Calculated properties

PBEsol predicts that MgIn2SiO6 (R3) has a lowest q = 0 optical phonon frequency ν_opt (minus sign if imaginary) of 141.5 1/cm, a mean high-frequency relative permittivity of 4.230, a n_avg (long-wavelength limit, mean over directions) of 2.057 and a refractive index difference ne − no of -0.069. r²SCAN gives Y3MgNi2 (P4/mmm) a plasma energy ħω_p of 4.54 eV, a r.m.s. Fermi speed of 4.88 ×10⁵ m/s, a ρλ of 12.3 ×10⁻¹⁶ Ω m², a minimum plasma energy ħω_p of 4.39 eV, a maximum Drude plasma frequency of 4.62 eV and a resistivity–mean free path product along the best axis of 11.7 ×10⁻¹⁶ Ω m². r²SCAN predicts that AgCrSnS4 (Imma) (remark: without LO-TO splitting) has a highest-frequency Γ mode without LO–TO splitting of 366 1/cm. r²SCAN with HSE06 band edges gives a V_{Zn} center in Cu2ZnSiTe3S (Cm) (at the allowed chemical potentials that minimize its formation energy) (remark: further charges may be stable) a formation energy at the VBM for charge state -1 of 1.24 eV and a formation energy at the VBM for charge state -2 of 1.39 eV. r²SCAN+rVV10 gives D03 LaMg3(110) on top of tetragonal ZrO2(100) (remark: this method failed a lab check: work of separation) an ideal work of separation (W_sep) of 1.51 J/m². HSE06 predicts that HfV3O8 (Immm) has a highest spin magnetic moment among all atomic sites of 0.885 μB. r²SCAN predicts that Na2Cd(SeO4)2·2H2O (P21/c) has a highest phonon frequency ω_max of 3392 1/cm, a zone-center wavenumber νLO of the highest longitudinal mode of 3392 1/cm, a mean phonon frequency of 638 1/cm, a θD (from mean phonon frequency) of 1225 K, a largest gap in the vibrational density of states (VDOS) of 1588 1/cm and a phonon zero-point energy EZP of 118.7 meV atom⁻¹. r²SCAN predicts that a (100) slab of La2MgIn8 (P4/mmm) (terminated by 5 In, with La2MgIn3 beneath) has an electron work function of 4.21 eV.